Computed values

Sc1 Ti1 W1 in No. 74 by PET-OMat-S (machine-learned potential) → lowest Γ-point phonon frequency excluding acoustic modes (imaginary reported as negative) -64.97 cm⁻¹
Ba6 S2 Se3 Te1 in No. 12 by r²SCAN+rVV10 → average vibrational frequency of the barium atoms 86 cm⁻¹, average vibrational frequency of the tellurium atoms 95 cm⁻¹, average vibrational frequency of the selenium atoms 109 cm⁻¹, average vibrational frequency of the sulfur atoms 161 cm⁻¹
Sb3Se3O in P63/m by HSE06 (remark: doubtful) → density of states N(E) averaged over approximately EF ± 0.4 eV 0.206 states/eV per atom
Ca1 Ni2 Sb2 in No. 129 by r²SCAN → Fermi-level density of states 0.55 per eV per atom
Ba1 Mg6 Tl2 in No. 123 by r²SCAN → unscreened free-electron (Drude) plasma energy 5.11 eV, lowest bulk plasmon energy 10.09 eV, plasmonic figure of merit −ε′/ε″ at 633 nm 0.83, solar absorptance αs (opaque) 28 %, T_vis of a 10 nm film 23 %, width of the photon-energy range with hyperbolic dispersion 0.00 eV
Ag1 B1 S2 in No. 161, V_Ag defect, optimal growth conditions for forming the defect by r²SCAN with HSE06 band edges (remark: further charges may be stable) → defect formation energy E^f for a mid-gap Fermi level -0.02 eV
Br5 Cs2 I1 Zr1 in No. 107, (100)-plane biaxial strain: -0.8% by PBEsol → lowest Γ-point phonon frequency excluding acoustic modes (imaginary reported as negative) 21.29 cm⁻¹, average high-frequency dielectric constant 3.844, static refractive index n(0) averaged over directions 1.961
H1 In1 S2 in No. 31 by r²SCAN → mean atoms-in-molecules (AIM) charge on In 1.46 e, mean atoms-in-molecules (AIM) charge on H 0.12 e, mean atoms-in-molecules (AIM) charge on S -0.79 e
Ag2 Ca1 La1 O4 in No. 123 by PBEsol → volume 14.1 Å^3/atom
Au1 Ti2 V1 in No. 40 by vdW-DF-cx (remark: doubtful: the average over energy may be far from the value at the Fermi level itself, and can even change the other way) → density of states N(E) averaged over approximately EF ± 0.2 eV 0.840 states/eV per atom
Au1 Hf2 Mo1 in No. 123 by r²SCAN → first-neighbor distance r(Hf–Mo) 2.84 Å, first-neighbor distance r(Hf–Au) 2.95 Å
Ag1 Zn5 in No. 123 by PBEsol → product of resistivity and electron mean free path along the c direction 8.332 10⁻¹⁶ Ω m²
Al1 B4 Ta1 in No. 191 by r²SCAN → formation energy -0.38 eV atom⁻¹
Bi2 Ni3 Te2 in No. 12 by r²SCAN+rVV10 → mean atoms-in-molecules (AIM) charge on Ni -0.12 e, mean atoms-in-molecules (AIM) charge on Bi 0.42 e, mean atoms-in-molecules (AIM) charge on Te -0.25 e
Y2NiZn5 in Cmcm by r²SCAN → electric field gradient (EFG) Vzz at nickel nuclei 4.47 ×10²¹ V/m², Ni-site field-gradient asymmetry parameter 0.27, Ni quadrupolar coupling magnitude 17.5 MHz, frequency of the uppermost Ni NQR line 8.87 MHz
Ag1 Bi1 Br6 Na2 in No. 146 by r²SCAN+rVV10 → mean atoms-in-molecules (AIM) charge on Na 0.87 e, mean atoms-in-molecules (AIM) charge on Ag 0.56 e, mean atoms-in-molecules (AIM) charge on Bi 1.51 e, mean atoms-in-molecules (AIM) charge on Br -0.64 e
3R-MoTe2 in No. 160 by r²SCAN → average electronic contribution to the dielectric constant 15.50, average static dielectric constant 16.6, average polar optical phonon (POP) energy 31 meV, average phonon energy ⟨ħω⟩ 20 meV [observed: MoTe2 (2H, P63/mmc): electronic permittivity = 8.4 (along c, from reflectance at 1.6 um, at liquid-nitrogen temperature), static permittivity = 22.3 (in the basal plane, infrared reflectivity)]
Sc2HfIr2 in P-3m1 by v2-sregTM → density of states N(E) averaged over approximately EF ± 0.2 eV 0.590 states/eV per atom
Chevrel phase LiMo6S8 by r²SCAN → incompressibility 71 GPa
Cl2 Nd1 O2 Pr1 in No. 99 by r²SCAN → effective hole mass parallel to the ab plane 1.9 mₑ, hole effective mass along the c axis 8.0 mₑ
MAX-phase V2GaC, Bi_Ga defect, 1 out of 8 by HSE06 → substitutional energy 2.16 eV
Hf2Co2Ag in P4/mbm by r²SCAN → antiferromagnetic transition temperature 470 K, magnetic transition temperature (MFA) 794 K, TCW 617 K, magnon bandwidth W 877 meV, maximum magnon velocity 69 km/s, minimum spin-wave velocity 44 km/s
Ta6AgAu3 in Amm2 by optB88-vdW (remark: doubtful: it includes the strain energy of another functional's geometry) → Ta3Au2–Ta3Ag2 mixing energy (I4/mmm endmembers as reference) -5.277 meV/atom
CsK5P2 in P3m1 by SCAN+rVV10 → formation energy -0.33 eV atom⁻¹
(100) Fe9 Sn1 surface in No. 83 by r²SCAN → surface energy per unit area 1.84 J/m²
Au1 Bi2 Sn3 Sr3 in No. 189 by r²SCAN+rVV10 → mean imaginary part of the interband dielectric function from 800 to 2500 nm 26
Ag1 Ni2 Sn1 in No. 194 by HSE06 → volume 15.2 Å^3/atom
T2-phase Ta5GeB2 by r²SCAN → incompressibility 249 GPa
Co8 Pt1 in No. 139 by r²SCAN → volume dependence of the magnetic moment, ∂ln m/∂ln V 0.46, bulk modulus 197 GPa
Ga1 O3 Sc1 in No. 185, temperature: 300 by Boltzmann equation in the hybrid HSE06 → orientationally averaged κph at T = 300 K from the BTE with HSE06 force constants 11.86 W/m-K, lattice contribution to the thermal conductivity at 300 K, minimized over direction (Boltzmann equation, HSE06 hybrid functional) 11.75 W/m-K, κL,max/κL,min at 300 K (HSE06, BTE) 1.03, phonon ⟨Γ/ω⟩ at 300 K (HSE06, BTE) 1.91 %, proportion of lattice thermal conductivity due to interband phonon tunnelling at 300 K (Boltzmann transport, HSE06) 7.15 %
Zr3Ru in Immm, 99Ru Mössbauer spectrum by r²SCAN → isomeric shift of ruthenium referred to Ru metal 0.02 mm/s, Ru quadrupole interaction eQV_zz -0.37 mm/s, electric field gradient (EFG) Vzz at ruthenium nuclei -4.75 ×10²¹ V/m², Ru-site field-gradient asymmetry parameter 0.43
ordered CaI0.5Br1.5 in No. 164 by r²SCAN+rVV10 → first-neighbor distance r(Ca–Br) 2.90 Å, first-neighbor distance r(Ca–I) 3.10 Å